| Compound | Symmetry | Theory | Density [g/cm³] | Mean distance to the nearest neighbour [Å] | Lattice constant a [Å] | Lattice constant c [Å] | Mean distance from the Y site to its 8 nearest neighbours [Å] |
|---|---|---|---|---|---|---|---|
| BaY2ZnSe5 | I4/mcm | HSE | 5.663 | 2.693 | 8.022 | 14.13 | 3.006 |